Calculated properties

Compound & Symmetry & Functional & Result & lab value \\
\hline
CaLaNiO$_{4}$ & I4mm, no. 107 & r²SCAN+U & energy above hull 38 meV/atom; states at Fermi level 0.12 per eV per atom; unenhanced Sommerfeld coefficient 2.03 mJ/(mol K²); density 5.78 g/cm³ & - \\
V$_{2}$MoN$_{3}$ & R32, no. 155 & PET-OMAD-S (machine-learned potential) & mean linear thermal expansion coefficient at 300 K 5.906 10⁻⁶/K; mean Grüneisen parameter at 300 K 1.752; heat capacity at constant pressure at 300 K 105.78 J/(mol K); entropy at 298.15 K 75.54 J/(mol K) & - \\
MnCrN2 & I-42d & DFT (r2SCAN) & energy above hull 98 meV/atom; cohesive energy 4.70 eV/atom; states at Fermi level 0.14 per eV per atom; unenhanced Sommerfeld coefficient 1.28 mJ/(mol K²); density 5.07 g/cm³ & - \\
Sr$_{2}$MgIn$_{3}$Sn$_{4}$ & P$\bar{4}$m2, no. 115 & DFT (r2SCAN) & energy above hull 85 meV/atom; cohesive energy 2.89 eV/atom; states at Fermi level 0.28 per eV per atom; unenhanced Sommerfeld coefficient 6.5 mJ/(mol K²); density 5.59 g/cm³; formation energy with spin-orbit coupling -0.340 eV/atom & - \\
Ni$_{2}$Cu$_{2}$Zn$_{3}$ & Cmmm, no. 65 & DFT (r2SCAN) & energy above hull 72 meV/atom; cohesive energy 3.18 eV/atom; states at Fermi level 0.33 per eV per atom; unenhanced Sommerfeld coefficient 5.39 mJ/(mol K²); density 8.71 g/cm³ & - \\
Rh$_{2}$Ni$_{12}$CuAg & Cmmm, no. 65 & PBEsol+DMFT & electronic heat capacity coefficient γ 201.4 mJ/(mol K²) & - \\
Mg$_{2}$ZrNb$_{3}$N$_{6}$ & C2/m, no. 12 & DFT (r2SCAN) & energy above hull 94 meV/atom; cohesive energy 6.15 eV/atom; states at Fermi level 0.29 per eV per atom; unenhanced Sommerfeld coefficient 8.3 mJ/(mol K²); density 6.48 g/cm³ & - \\
hcp Rh & - & PBEsol+DMFT & electronic heat capacity coefficient γ 4.756 mJ/(mol K²) & Rh (fcc, Fm-3m): Sommerfeld coefficient = 4.9 mJ/(mol K²) \\
LaCo$_{3}$CuC & P6/mmm, no. 191 & DFT (r2SCAN) & energy above hull 125 meV/atom; cohesive energy 4.96 eV/atom; states at Fermi level 0.31 per eV per atom; unenhanced Sommerfeld coefficient 4.44 mJ/(mol K²); density 8.57 g/cm³ & - \\
BaCaAg$_{17}$ & R3m, no. 160 & DFT (r2SCAN) & energy above hull 13 meV/atom; cohesive energy 2.88 eV/atom; states at Fermi level 0.25 per eV per atom; unenhanced Sommerfeld coefficient 11.2 mJ/(mol K²); density 8.76 g/cm³ & - \\
VFeCoNi & Pmmm, no. 47 & DFT (r2SCAN) & energy above hull 83 meV/atom; cohesive energy 4.81 eV/atom; states at Fermi level 0.44 per eV per atom; unenhanced Sommerfeld coefficient 4.16 mJ/(mol K²); density 8.25 g/cm³ & - \\
PdAgSb4 & P4/mmm & PBEsol+DMFT & electronic heat capacity coefficient γ 5.610 mJ/(mol K²) & - \\
La$_{3}$CoIn & C2/m, no. 12 & DFT (r2SCAN) & energy above hull 93 meV/atom; cohesive energy 4.03 eV/atom; states at Fermi level 0.75 per eV per atom; unenhanced Sommerfeld coefficient 8.90 mJ/(mol K²); density 6.51 g/cm³ & - \\
Yb5Si3O12S & P63/m & DFT (r2SCAN) & energy above hull 0.0 meV/atom; cohesive energy 6.22 eV/atom; states at Fermi level 0.91 per eV per atom; unenhanced Sommerfeld coefficient 44.9 mJ/(mol K²); density 7.34 g/cm³; formation energy with spin-orbit coupling -3.327 eV/atom & density = 7.34 g/cm³ (hexagonal, single crystal, X-ray density) \\
Ba2ZrNbO6 & Fm-3m & PBEsol+DMFT & electronic heat capacity coefficient γ 9.00 mJ/(mol K²) & - \\
La$_{5}$IrAg$_{2}$ & Pbam, no. 55 & DFT (r2SCAN) & energy above hull 26 meV/atom; cohesive energy 4.46 eV/atom; states at Fermi level 1.05 per eV per atom; unenhanced Sommerfeld coefficient 19.76 mJ/(mol K²); density 7.56 g/cm³; formation energy with spin-orbit coupling -0.388 eV/atom & - \\